Computed values

- wurtzite ZnTe in P6₃mc, I replacing Te (I_Te): r2SCAN+rVV10 with HSE06 band edges transition level above valence band (+1/-1) 2.10 eV, transition level below conduction band (+1/-1) 0.25 eV
- LiInMo₃O₈ in P3m1, Nb replacing Mo (Nb_Mo): HSE transition level above valence band (+1/0) 0.84 eV, transition level below conduction band (+1/0) 1.84 eV, transition level above valence band (0/-1) 1.57 eV, transition level below conduction band (0/-1) 1.11 eV
- SiSe₂ in P2₁/c, missing Si atom (v_Si), 4e (0.16, 0.15, 0.28): r2SCAN+rVV10 with HSE06 band edges (remark: further charges may be stable) transition level above valence band (0/-1) 2.18 eV, transition level below conduction band (0/-1) 0.91 eV, transition level above valence band (-1/-2) 2.18 eV, transition level below conduction band (-1/-2) 0.91 eV
- chalcopyrite AgInSe₂ in I-42d, missing Se atom (v_Se): r2SCAN+rVV10 with HSE06 band edges transition level above valence band (+2/0) 0.17 eV, transition level below conduction band (+2/0) 0.76 eV
- monoclinic SrNb₂O₆, Li replacing Sr (Li_Sr): DD-RSH-CAM transition level above valence band (+3/+2) 1.68 eV, transition level below conduction band (+3/+2) 3.94 eV, transition level above valence band (0/-1) 2.14 eV, transition level below conduction band (0/-1) 3.48 eV
- CdPtGeO5 in C2/c, Li on Cd's site: HSE (remark: further charges may be stable) transition level above valence band (0/-1) 0.56 eV, transition level below conduction band (0/-1) 1.80 eV
- YCuSe2 in P2/m, Se vacancy, site 2n at 0.26 0.5 0.17: DD-RSH-CAM (remark: further charges may be stable) transition level above valence band (+2/0) 1.05 eV, transition level below conduction band (+2/0) 0.83 eV
- ordered Cd₀.₅Zn₀.₅Te in I-42d, interstitial H atom (Hᵢ): HSE transition level above valence band (+1/-1) 1.15 eV, transition level below conduction band (+1/-1) 0.73 eV
- IrF3 in R-3c, S on F's site: HSE transition level above valence band (+1/0) 0.24 eV, transition level below conduction band (+1/0) 2.99 eV, transition level above valence band (0/-1) 2.60 eV, transition level below conduction band (0/-1) 0.62 eV
- ordered Sc₀.₁₂₅Ga₀.₈₇₅N in Cm, missing N atom (v_N), 2a position with (x, y, z) = (0.76, 0, 0.65): DD-RSH-CAM (remark: further charges may be stable) transition level above valence band (+3/+2) 0.76 eV, transition level below conduction band (+3/+2) 3.00 eV, transition level above valence band (+2/+1) 1.09 eV, transition level below conduction band (+2/+1) 2.68 eV, transition level above valence band (+1/0) 3.37 eV, transition level below conduction band (+1/0) 0.40 eV
- wolframite-type ScNbO₄, native Nb interstitial (Nbᵢ): DD-RSH-CAM (remark: further charges may be stable) transition level above valence band (+1/0) 4.66 eV, transition level below conduction band (+1/0) 1.65 eV, transition level above valence band (0/-1) 4.91 eV, transition level below conduction band (0/-1) 1.40 eV
- Na₂Ba₂UO₂S₄ in P-1, Nb replacing U (Nb_U): HSE transition level above valence band (+1/-1) 1.18 eV, transition level below conduction band (+1/-1) 1.38 eV
- wolframite InNbO₄, vanadium replacing Nb: r2SCAN with HSE06 band edges transition level above valence band (0/-1) 3.35 eV, transition level below conduction band (0/-1) 1.45 eV, transition level above valence band (-1/-2) 4.13 eV, transition level below conduction band (-1/-2) 0.67 eV
- ZrO2 in Pca21, interstitial As: HSE transition level above valence band (+5/+3) 2.34 eV, transition level below conduction band (+5/+3) 3.16 eV, transition level above valence band (+3/+1) 3.01 eV, transition level below conduction band (+3/+1) 2.50 eV, transition level above valence band (+1/-3) 3.80 eV, transition level below conduction band (+1/-3) 1.70 eV
- double perovskite Ca₃TeO₆, C replacing O (C_O), 4e (0.26, 0.73, 0.43): HSE transition level above valence band (+4/+2) 2.49 eV, transition level below conduction band (+4/+2) 2.96 eV, transition level above valence band (-1/-2) 4.44 eV, transition level below conduction band (-1/-2) 1.01 eV
- Sr₂Sc₂(B₂O₅)(BO₃)₂ in P-1, Be replacing B (Be_B), 2i Wyckoff site with reduced coordinates (0.15, 0.84, 0.9): HSE transition level above valence band (+1/-1) 0.95 eV, transition level below conduction band (+1/-1) 5.51 eV
- B3 MgSe, native Se interstitial (Seᵢ): r2SCAN+rVV10 with HSE06 band edges transition level above valence band (+2/+1) 0.17 eV, transition level below conduction band (+2/+1) 3.50 eV, transition level above valence band (+1/0) 0.68 eV, transition level below conduction band (+1/0) 2.99 eV, transition level above valence band (0/-2) 3.46 eV, transition level below conduction band (0/-2) 0.20 eV
- Ge-I, S at a substitutional site next to Si at a substitutional site (S_Ge–Si_Ge): HSE (remark: at or just beyond a band edge in HSE06) transition level above valence band (0/-1) 0.83 eV, transition level below conduction band (0/-1) -0.08 eV
- ordered ZnGe₀.₅Si₀.₅N₂ in P2₁, missing N atom (v_N), 2a position with (x, y, z) = (0.44, 0.87, 0.39): r2SCAN with HSE06 band edges (remark: further charges may be stable) transition level above valence band (+3/+1) 0.27 eV, transition level below conduction band (+3/+1) 3.89 eV, transition level above valence band (+1/0) 2.82 eV, transition level below conduction band (+1/0) 1.34 eV, transition level above valence band (0/-1) 3.33 eV, transition level below conduction band (0/-1) 0.83 eV
- SrGeTeO₆ in P312, missing O atom (v_O): r2SCAN with HSE06 band edges (remark: further charges may be stable) transition level above valence band (+2/+1) 2.13 eV, transition level below conduction band (+2/+1) 3.00 eV, transition level above valence band (+1/0) 2.46 eV, transition level below conduction band (+1/0) 2.67 eV
- spinel Er₂MgSe₄, Zr replacing Er (Zr_Er): HSE (remark: further charges may be stable; 4f levels left out) transition level above valence band (+1/0) 1.87 eV, transition level below conduction band (+1/0) 0.31 eV
- vysotskite (PdS) in P42/m, interstitial Li: r2SCAN with HSE06 band edges transition level above valence band (+1/0) 0.83 eV, transition level below conduction band (+1/0) 0.02 eV
- Ag10Si3S11 in P-1, S vacancy, site 2i at 0.28 0.16 0.61: r2SCAN with HSE06 band edges (remark: further charges may be stable) transition level above valence band (+2/0) 0.52 eV, transition level below conduction band (+2/0) 1.49 eV
- BiScO₄ in Cmmm, Gd replacing Bi (Gd_Bi): HSE (remark: 4f levels left out) transition level above valence band (0/-1) 0.74 eV, transition level below conduction band (0/-1) 1.01 eV, transition level above valence band (-1/-2) 0.81 eV, transition level below conduction band (-1/-2) 0.93 eV
- CsNO₂ in P3₁21, Ba replacing Cs (Ba_Cs): HSE (remark: further charges may be stable) transition level above valence band (+1/0) 3.47 eV, transition level below conduction band (+1/0) 0.83 eV
- ordered GaSb₀.₇₅As₀.₂₅ in P-43m, Mg replacing Ga (Mg_Ga): HSE transition level above valence band (0/-1) 0.02 eV, transition level below conduction band (0/-1) 0.45 eV
- M-TbTaO₄, missing O atom (v_O), Wyck. 8f, x/a = 0.24, y/b = 0.47, z/c = 0.21: r2SCAN with HSE06 band edges (remark: 4f levels left out) transition level above valence band (+2/+1) 3.42 eV, transition level below conduction band (+2/+1) 2.29 eV, transition level above valence band (+1/0) 3.83 eV, transition level below conduction band (+1/0) 1.87 eV, transition level above valence band (0/-1) 5.11 eV, transition level below conduction band (0/-1) 0.60 eV
- Cu2InGaTe2Se2 in C2, Si on Ga's site: HSE transition level above valence band (+1/0) 0.97 eV, transition level below conduction band (+1/0) 0.00 eV
- In₂Te₂Se in Cc, native Te interstitial (Teᵢ): HSE transition level above valence band (+2/+1) 0.41 eV, transition level below conduction band (+2/+1) 1.28 eV, transition level above valence band (+1/0) 0.76 eV, transition level below conduction band (+1/0) 0.93 eV
- Sm₂O₂(CN₂) in P-3m1, S replacing N (S_N): HSE (remark: further charges may be stable; 4f levels left out) transition level above valence band (+1/0) 2.99 eV, transition level below conduction band (+1/0) 2.06 eV, transition level above valence band (0/-1) 3.05 eV, transition level below conduction band (0/-1) 2.00 eV
- α-Al₂O₃ in R-3c, C replacing O next to Zr replacing Al (C_O–Zr_Al): HSE (remark: C_O–Zr_Al(+4) may not be converged; the host may rearrange around C_O–Zr_Al(+4)) transition level above valence band (+4/+3) 1.55 eV, transition level below conduction band (+4/+3) 6.56 eV
- MgAs₄ in P4₁2₁2, interstitial H atom (Hᵢ): r2SCAN with HSE06 band edges transition level above valence band (+1/-1) 1.08 eV, transition level below conduction band (+1/-1) 0.39 eV